Calculated properties

crystal  space group  method  volume [Å³/atom]
MoPt5  Cmmm  r²SCAN  15.3